When scheelite-type dysprosium orthoniobate is calculated with DFT-HSE06 (remark: 4f moments left out), the net magnetic moment is 0.00 μB per formula unit.
When IrInP6 (space group Pn-3) is calculated with DFT-r2SCAN, the net moment is 0.00 μB/formula unit.
When Fe4Ni3PtSi16 (space group P-4m2) is calculated with DFT-r2SCAN, the total spin moment per formula unit is 0.00 μB.
We ran DFT-PBE on LaTaSiO6 (space group C2/c) and found that its total spin moment is 0.00 μB per formula unit.
When CaIn2P2 (space group P63/mmc) is calculated with r2SCAN+rVV10, the total magnetic moment is 0.00 μB per formula unit.
We ran DFT-r2SCAN on BaPd2S4 (space group P21/m) and found that its magnetic moment is 0.00 μB per formula unit.
We ran DFT-r2SCAN on Mn2ZnO3 (space group Immm) and found that its total magnetic moment is 0.00 μB/formula unit.
When LaYSe3 (space group Cmcm) is calculated with r2SCAN+rVV10, the net magnetic moment per f.u. is 0.00 μB.
When chromium oxytrifluoride (space group P41) is calculated with r2SCAN+U, the net magnetic moment per f.u. is 1.0 μB.
When TaTeCl9 (space group C2/c) is calculated with r2SCAN+rVV10, the net moment is 0.00 μB/formula unit.
When antimony(III) fluoride (space group Pnma) is calculated with r2SCAN+D4, the total magnetic moment per formula unit is 0.00 μB.
We ran r2SCAN+U on CsCr2Cl6 (space group Cm) and found that its net moment is 0.00 μB/formula unit.
When Zr2VMo (space group Fm-3m) is calculated with AM05 (remark: not the ground state), the total magnetic moment per formula unit is 2.74 μB.
We ran WC on Mn2Ga2Si (space group P-3m1) and found that its net magnetic moment per f.u. is 3.64 μB.
We ran DFT-r2SCAN on MgSO4 (space group Pnma) and found that its net magnetic moment is 0.00 μB per formula unit.
When Pt2Pd2GeNi (space group Pmmm) is calculated with DFT (LDA) (remark: another spin order may be lower), the net magnetic moment per f.u. is 0.78 μB.
When Na2BaGeO4 (space group I-42m) is calculated with DFT-HSE06, the net moment per formula unit is 0.00 μB.
We ran optB86b-vdW on Li2ErBiTe4 (space group R-3m) (remark: 4f moments left out) and found that its net magnetic moment is 0.00 μB/formula unit.
We ran DFT (LDA) on Hf2TaVS4Se4 (space group C2/m) (remark: another spin order may be lower) and found that its magnetic moment per formula unit is 1.71 μB.
When Cs2TlCrCl6 (space group Fm-3m) is calculated with r2SCAN+U+rVV10, the net moment per formula unit is 0.00 μB.
We ran r2SCAN+U+rVV10 on KMn2O3(OH) (space group P-1) and found that its net magnetic moment is 0.00 μB/formula unit.
We ran DFT-r2SCAN on TiNiCu (space group I4mm) and found that its total magnetic moment is 0.00 μB per formula unit.
When CdSiSe2S (space group C2/m) is calculated with DFT-r2SCAN, the magnetic moment per formula unit is 0.00 μB.
We ran rev-vdW-DF2 on VW3S7Se (space group P3m1) (remark: another spin order may be lower) and found that its magnetic moment per formula unit is 0.73 μB.
When LaMnNiSi2 (space group P4/nmm) is calculated with DFT-r2SCAN, the net magnetic moment is 0.00 μB/formula unit.
When FeCo2Sn (space group P4/mmm) is calculated with DFT-r2SCAN (remark: another spin order may be lower), the magnetic moment is 5.90 μB per formula unit.
We ran DFT (LDA) on MnFeSn (space group P63/mmc) (remark: another spin order may be lower) and found that its total magnetic moment is 3.71 μB per formula unit.
We ran HSE06+D3 on Pb3Bi2Te2Se4 (space group R-3m) and found that its total magnetic moment per formula unit is 0.00 μB.
We ran DFT-r2SCAN on NbVI6 (space group P-31m) (remark: other calculations of this phase find no net moment) and found that its net moment is 2.00 μB/formula unit.
We ran r2SCAN+rVV10 on chromium orthoniobate (space group I41md) and found that its net moment per formula unit is 0.00 μB.
We ran DFT-r2SCAN on K3NaW2O8 (space group C2/c) and found that its magnetic moment per formula unit is 0.00 μB.
When TiGe2O6 (space group C2/c) is calculated with DFT-r2SCAN, the magnetic moment is 0.00 μB per formula unit.